First-principles data

We ran LDA on L21 ScAg$_2$In and found that its D(E) averaged from about 0.2 eV below to about 0.2 eV above E$_F$ is 0.375 states/eV per atom and its mean Fermi velocity ⟨v$_F$⟩ is 6.308 10⁵ m/s.

When beta-brass (CuZn) [Pm-3m] is calculated with LDA, the D(E) averaged from about 0.2 eV below to about 0.2 eV above E$_F$ is 0.253 states/eV per atom and the mean Fermi velocity ⟨v$_F$⟩ is 12.85 10⁵ m/s.

We ran GGA-PBEsol on rutile-type RhO$_2$ (under 3 GPa) and found that its D(E) averaged from about 0.2 eV below to about 0.2 eV above E$_F$ is 0.590 states/eV per atom, its isotropically averaged Drude plasma energy is 3.793 eV, its intraband plasma frequency ω$_p$ (E ∥ ab) is 3.970 eV, its intraband plasma energy for polarisation parallel to the c axis is 3.412 eV, its orientationally averaged ρλ figure of merit is 10.91 10⁻¹⁶ Ω m² and its ρ$_{0λ}$ within the basal plane is 10.48 10⁻¹⁶ Ω m².

When the (0 1 0) face of PdPTe [Cm] (film 7.3 angstroms in thickness) is calculated with GGA-PBEsol, the D(E) averaged from about 0.2 eV below to about 0.2 eV above E$_F$ is 0.308 states/eV per atom.